DFT results

formula, symmetry, functional, result
TiMoSn, P63/mmc, DFT (r2SCAN), unit cell volume (Z = 2) 104.3 Å³
3C-SiC, F-43m, DFT (PBE), unit cell volume 83.79 Å³; number of atoms in the cell 8; volume per atom 10.47 Å³